DFT (r2SCAN) run on Ca3CdSn3 in C2/m, #12 finished: total spin moment = 0.00 μB/formula unit
hybrid DFT (HSE06) run on Ca3Cr2O8 in C2/c, #15 (remark: the magnetic order is undecided) finished: total spin moment = 0.00 μB/formula unit
DFT (r2SCAN) run on CaSO4 in P-6m2 finished: total spin moment = 0.00 μB/formula unit
DFT (r2SCAN) run on TlYF6 in Amm2 finished: total spin moment = 0.00 μB/formula unit
r²SCAN+rVV10 run on Pb3InSe3Cl in R3m, #160 finished: total spin moment = 0.00 μB/formula unit
WC run on MnZn in Pm-3m, #221 (remark: not the ground state) finished: total spin moment = 2.84 μB/formula unit
r²SCAN+U+rVV10 run on CrF3 in R-3, #148 finished: total spin moment = 3.0 μB/formula unit
r²SCAN+rVV10 run on SrZrTe2 in P63/mmc, #194 finished: total spin moment = 0.00 μB/formula unit